Simulation summary

crystal  method  remark  result
NiGe(101)/Sr4P2O(110) stack  r²SCAN+rVV10  this method failed a lab check: work of separation  W_sep 1.10 J/m²
Cu2ZnGeTe4(100)/rhombohedral CuAlO2(01-12) stack  r²SCAN+rVV10  -  W_sep 0.33 J/m²; shortest interfacial contact distance 2.96 angstrom; interface dipole (ID) -0.24 eV
Ar(111)/Sb2Te3(0001) stack  r²SCAN+rVV10  -  W_sep 0.118 J/m²; shortest interfacial contact distance 3.95 angstrom; interface dipole (ID) -0.0872 eV
F-43m ZnSe(110) on Cmm2 V2MoO8(010)  r²SCAN+rVV10  -  W_sep 0.56 J/m²; shortest interfacial contact distance 1.94 angstrom